DFT results

triclinic AgAs2F12 (space group P-1, No. 2) was studied in r2SCAN+rVV10, where its calculated layer band gap equals 1.16 eV.
Within HSE06, ZrS2 (space group R-3m) is found to have a calculated layer band gap of 2.02 eV.
orthorhombic Br2SSc2Se (space group Pmm2, No. 25) was studied in HSE06, where its calculated layer band gap equals 2.71 eV.
Within HSE06, Sr2CaI6 (space group C2/m) is found to have a calculated layer band gap of 5.15 eV.